First-principles data

We ran r2SCAN meta-GGA on LiSr2Pt4Ge3 [P-4m2] and found that its DOS at the Fermi level (SOC included) is 0.50 per eV per atom. When Au$_2$MgY$_2$ [P4/mbm] is calculated with r2SCAN meta-GGA, the DOS at the Fermi level (SOC included) is 0.79 per eV per atom. When CoIrPd [I4mm] is calculated with r2SCAN meta-GGA, the DOS at the Fermi level (SOC included) is 0.79 per eV per atom. We ran r2SCAN meta-GGA on CuHfZr [Cmcm] and found that its DOS at the Fermi level (SOC included) is 0.49 per eV per atom and its cohesive energy with SOC is 5.31 eV per atom. We ran r2SCAN meta-GGA on Am$_6$O$_{12}$Pu [R$\bar{3}$] and found that its DOS at the Fermi level (SOC included) is 0.73 per eV per atom. When Al$_2$IrSr$_2$ [R$\bar{3}$m] is calculated with r2SCAN meta-GGA, the DOS at the Fermi level (SOC included) is 0.63 per eV per atom. When As$_6$Hf$_2$Sr$_3$Zr [C2/m] is calculated with r2SCAN meta-GGA, the DOS at the Fermi level (SOC included) is 0.11 per eV per atom. We ran r2SCAN meta-GGA on CaBe2Ge2-type HoIr$_2$Si$_2$ and found that its DOS at the Fermi level (SOC included) is 0.43 per eV per atom. We ran r2SCAN meta-GGA on BaCu2Sn [R-3m] and found that its DOS at the Fermi level (SOC included) is 0.33 per eV per atom. When Al$_3$AuPt$_2$Zr$_3$ [P$\bar{6}$2m] is calculated with r2SCAN meta-GGA, the DOS at the Fermi level (SOC included) is 0.45 per eV per atom. We ran r2SCAN meta-GGA on InNi$_4$Sn$_3$Sr$_2$ [P$\bar{4}$m2] and found that its DOS at the Fermi level (SOC included) is 0.64 per eV per atom. We ran r2SCAN meta-GGA on B$_2$Ca$_2$InIr$_5$ [P4/mbm] and found that its DOS at the Fermi level (SOC included) is 0.27 per eV per atom.